Simulation summary

We ran LDA on an ultrathin sheet of Si3H and found that its ionization potential is 4.74 eV. We ran r2SCAN on rutile MgF2(110) surface and found that its surface ionization energy is 9.29 eV.